When Pd8Ge3 (P-3) is calculated with r2SCAN, the total spin moment is 0.00 μB/formula unit.